HSE06 run on Zn4TeSe3 in P-43m, Fe on Zn's site finished: (+/0) donor level above the valence band = 0.13 eV, (+/0) donor level below the conduction band = 1.99 eV
r2SCAN with HSE06 band edges run on La2GaN3 in No. 15, N on the Ga site (NGa) finished: (2+/0) transition level above the valence band = 1.26 eV, (2+/0) transition level below the conduction band = 1.37 eV
HSE06 run on Sr3SbBO3 in No. 194, H interstitial defect (H_i) finished: (+/-) transition level above the valence band = 1.42 eV, (+/-) transition level below the conduction band = 1.50 eV
HSE06 run on tetragonal perovskite strontium zirconium oxide, Fe-on-Zr substitution (FeZr) (remark: The perfect crystal gains by a distortion that a defect or a carrier set off in another calculation, so it is probably unstable at 0 K, and these numbers are for the undistorted form) finished: (0/-) acceptor level above the valence band = 1.24 eV, (0/-) acceptor level below the conduction band = 3.98 eV, (-/2-) double acceptor level above the valence band = 3.70 eV, (-/2-) double acceptor level below the conduction band = 1.53 eV
r2SCAN run on wurtzite gallium(III) nitride, O–N complex (O_N–N_i) (remark: O_N–N_i(-2) has rearranged away from the named sites) finished: (0/2-) transition level above the valence band = 2.15 eV
r2SCAN with HSE06 band edges run on alpha-iron tetraphosphide in No. 14, C-on-P substitution (CP), Wyckoff position 4e at (0.49, 0.22, 0.97) finished: (0/-) acceptor level above the valence band = 0.78 eV, (0/-) acceptor level below the conduction band = 1.26 eV
HSE06 run on AgZn3InS5 in P1, Zn on Ag's site, site 1a at 0.5 0.52 0.6 finished: (+/0) donor level above the valence band = 2.37 eV, (+/0) donor level below the conduction band = 0.03 eV
r2SCAN run on diamond cubic elemental silicon, C–Cu complex (C_Si–Cu_i) (remark: the host may rearrange around C_Si–Cu_i(-1)) finished: (+/-) transition level above the valence band = 0.71 eV
HSE06 run on Sr2TbAlSe5 in No. 36, Tb vacancy (VTb) (remark: 4f levels left out) finished: (-/3-) transition level above the valence band = 1.32 eV, (-/3-) transition level below the conduction band = 1.14 eV
HSE06 run on GeIrSe in No. 4, Ge vacancy (VGe), position 2a, x/a = 0.15, y/b = 0, z/c = 0.13 (remark: further charges may be stable) finished: (+/0) donor level above the valence band = 0.52 eV, (+/0) donor level below the conduction band = 0.83 eV, (0/-) acceptor level above the valence band = 0.88 eV, (0/-) acceptor level below the conduction band = 0.47 eV
HSE06 run on zircon (ZrSiO4), N–P complex (NO–PSi) (remark: N_O–P_Si(+5) may not be converged; the host may rearrange around N_O–P_Si(+3); the host may rearrange around N_O–P_Si(+5)) finished: (5+/3+) transition level above the valence band = 0.53 eV, (5+/3+) transition level below the conduction band = 5.92 eV
r2SCAN with HSE06 band edges run on bismuth orthoborate (BiBO3) in No. 14, Si-on-B substitution (SiB) finished: (+/0) donor level above the valence band = 3.26 eV, (+/0) donor level below the conduction band = 1.16 eV, (0/-) acceptor level above the valence band = 3.49 eV, (0/-) acceptor level below the conduction band = 0.93 eV
HSE06 run on Ta2O3(TeO3)2 in P21/c, Te vacancy, site 4e at 0.13 0.64 0.82 finished: (2+/+) double donor level above the valence band = 0.69 eV, (2+/+) double donor level below the conduction band = 3.98 eV, (+/0) donor level above the valence band = 1.58 eV, (+/0) donor level below the conduction band = 3.09 eV, (0/4-) transition level above the valence band = 2.38 eV, (0/4-) transition level below the conduction band = 2.30 eV
r2SCAN with HSE06 band edges run on bismuth trioxide (Bi2O3) in No. 114, Pb-on-Bi substitution (PbBi) finished: (+/-) transition level above the valence band = 1.11 eV, (+/-) transition level below the conduction band = 1.57 eV
r2SCAN+rVV10 with HSE06 band edges run on Cu2CdGeTe4 in No. 121, Mg-on-Cu substitution (MgCu) finished: (+/0) donor level above the valence band = 0.67 eV, (+/0) donor level below the conduction band = 0.02 eV
r2SCAN with HSE06 band edges run on RbNa2BO3 in No. 59, Na vacancy (VNa) (remark: further charges may be stable) finished: (0/-) acceptor level above the valence band = 1.40 eV, (0/-) acceptor level below the conduction band = 3.45 eV
r2SCAN with HSE06 band edges run on erbium orthophosphate (ErPO4) in No. 141, F-on-O substitution (FO) (remark: 4f levels left out) finished: (+/-) transition level above the valence band = 4.74 eV, (+/-) transition level below the conduction band = 3.35 eV
HSE06 run on InAl3As4 in No. 215, vanadium-on-In substitution finished: (0/-) acceptor level above the valence band = 1.56 eV, (0/-) acceptor level below the conduction band = 0.62 eV
HSE06 run on Sc2Te3 in Fddd, F on Te's site, site 16e at 0.38 0.12 0.12 finished: (+/0) donor level above the valence band = 0.61 eV, (+/0) donor level below the conduction band = 0.00 eV
HSE06 run on potassium tetrahydrogallate (KGaH4) in No. 62, Sn-on-Ga substitution (SnGa) finished: (+/-) transition level above the valence band = 4.10 eV, (+/-) transition level below the conduction band = 2.14 eV
PBE0 run on indium gallium zinc oxide (InGaZnO4) in No. 10, Sn–vacancy complex (SnIn–VGa), ordered alloy phase (remark: the host may rearrange around Sn_In–v_Ga(+1)) finished: (+/-) transition level above the valence band = 1.67 eV
HSE06 run on wurtzite-derived Mg2PN3, N vacancy (VN), Wyckoff position 8b at (0.14, 0.2, 0.55) (remark: further charges may be stable) finished: (2+/+) double donor level above the valence band = 0.11 eV, (2+/+) double donor level below the conduction band = 4.95 eV, (+/0) donor level above the valence band = 3.27 eV, (+/0) donor level below the conduction band = 1.80 eV, (0/-) acceptor level above the valence band = 3.96 eV, (0/-) acceptor level below the conduction band = 1.10 eV
PBE0 run on low quartz (silicon dioxide), Ga–Sn complex (GaSi–SnSi) finished: (0/-) acceptor level above the valence band = 1.98 eV
DD-RSH-CAM run on MgZnSe2 in No. 26, Se vacancy (VSe), position 2a, x/a = 0, y/b = 0.17, z/c = 0.38 finished: (2+/0) transition level above the valence band = 2.20 eV, (2+/0) transition level below the conduction band = 1.59 eV, (0/-) acceptor level above the valence band = 3.51 eV, (0/-) acceptor level below the conduction band = 0.29 eV, (-/2-) double acceptor level above the valence band = 3.77 eV, (-/2-) double acceptor level below the conduction band = 0.03 eV